First-principles data

Within r²SCAN, Cs2SeSO5 (P1) is found to have a cell volume V of 217.7 Å³ and a number of atoms in the cell of 9.

NbMg2Te2 (P63/mmc) was studied in PBE+D3(BJ), where its cell volume V equals 236.3 Å³ and its number of atoms in the cell equals 10.

Within r²SCAN, HgCuTeBr (Pmma) is found to have a cell volume V of 462.7 Å³, a number of formula units Z of 4 and a volume per atom of 28.92 Å³.

Within HSE, Rh2UGe2 (I4/mmm) is found to have a cell volume V (Z = 2) of 175.8 Å³.

Ga2In3P5 (I-4m2) was studied in GFN1-xTB (tight binding), where its cell volume V equals 490.1 Å³ and its number of formula units Z equals 2.

Ra3CoO4 (C2/c) was studied in r²SCAN+U, where its cell volume V equals 650.9 Å³, its number of atoms in the cell equals 32 and its volume per atom equals 20.34 Å³.

FeHfScGe2 (C2/m) was studied in HSE, where its cell volume V equals 330.1 Å³ and its number of formula units Z equals 4.

BiSnAu (P-43m) was studied in LAK, where its cell volume V (12 atoms) equals 355.9 Å³ and its volume per atom equals 29.66 Å³.

MnSnO3 (manganese metastannate) (R3c) was studied in GGA-PBEsol, where its cell volume V (hexagonal axes, Z = 6) equals 351.6 Å³.

Within MACE-MPA-0+D3(BJ) (machine-learned potential), LaI3 (lanthanum iodide) (Cmcm) is found to have a cell volume V (Z = 4) of 602.9 Å³.

Within AM05, Zn6Se5O (Pm) is found to have a cell volume V of 244.7 Å³, a number of formula units Z of 1 and a volume per atom of 20.39 Å³.

InRh3Mg3 (R-3m) was studied in r²SCAN, where its cell volume V (hexagonal axes) equals 360.1 Å³ and its number of atoms in the cell equals 21.